Calculated properties

Crystal  Space group  Method  Result
AuIn4S3 (gold indium sulfide)  Pmmn  r²SCAN+rVV10  interband imaginary permittivity ε″ at 3 eV 9.2; interband imaginary permittivity ε″ at 5 eV 7.4
Sc4GeC2S  P-6m2  r²SCAN  interband imaginary permittivity ε″ at 3 eV 9.6; interband imaginary permittivity ε″ at 5 eV 8.6
Ti3PtAl2N (titanium platinum aluminum nitride)  Fd-3m  r²SCAN  interband imaginary permittivity ε″ at 0.5 eV 58; interband imaginary permittivity ε″ at 0.75 eV 54; interband imaginary permittivity ε″ at 1 eV 43; interband imaginary permittivity ε″ at 1.25 eV 27; interband imaginary permittivity ε″ at 1.5 eV 28; interband imaginary permittivity ε″ at 2 eV 17
Sr-Rh-Pt compound Sr6RhPt2  P-31m  r²SCAN  interband imaginary permittivity ε″ at 3 eV 6.1; interband imaginary permittivity ε″ at 5 eV 3.3
Pd-Ag-Zn compound PdAgZn4  C2/m  r²SCAN  interband imaginary permittivity ε″ at 3 eV 9.2; interband imaginary permittivity ε″ at 5 eV 4.6
Ca-Mg-Au compound Ca8MgAu2  C2/m  r²SCAN  interband imaginary permittivity ε″ at 3 eV 2.4; interband imaginary permittivity ε″ at 5 eV 3.2
Zr2CrIr2CuAl2  P-4m2  r²SCAN  interband imaginary permittivity ε″ at 3 eV 17; interband imaginary permittivity ε″ at 5 eV 13
ScRh3Si2 (scandium rhodium silicide)  Imma  r²SCAN  interband imaginary permittivity ε″ at 0.5 eV 44; interband imaginary permittivity ε″ at 0.75 eV 48; interband imaginary permittivity ε″ at 1 eV 32; interband imaginary permittivity ε″ at 1.25 eV 27; interband imaginary permittivity ε″ at 1.5 eV 25; interband imaginary permittivity ε″ at 2 eV 23